Computed values

NaCaMn2(HPO4)2(PO4) (C2/c) / r2SCAN+U / heat capacity at constant volume (50 K) 52 J/(mol K) / heat capacity at constant volume (100 K) 145 J/(mol K) / heat capacity at constant volume (200 K) 262 J/(mol K) / heat capacity at constant volume (298 K) 332 J/(mol K) / heat capacity at constant volume (600 K) 437 J/(mol K) / heat capacity at constant volume (1000 K) 483 J/(mol K)